Computed values

Task: estimate the r2SCAN result for the Ca-Au-Sn compound Ca4Au5Sn3 (space group Cm).
Answer: (ρλ)_max (worst transport axis) 92.2 ×10⁻¹⁶ Ω m²

Q: What does r2SCAN give for the Sr-Mg-Pt compound SrMg5Pt2 (space group Immm)?
A: The shear elastic modulus is 24.6 GPa, the E-modulus is 63.6 GPa, the Poisson's ratio σ is 0.29, the D_calc is 5.50 g cm⁻³, the bulk modulus is 50.2 GPa and the universal elastic anisotropy (AU) is 0.51.

Q: What does r2SCAN give for In2Cu2RhNiZr2 (space group P-4m2)?
A: The imaginary part of the interband dielectric function at 3 eV is 15 and the imaginary part of the interband dielectric function at 5 eV is 11.

Task: estimate the PBEsol result for strontium calcium scandium oxide (SrCa2Sc4O9) (space group R32).
Answer: electron band mass 1.37 m_0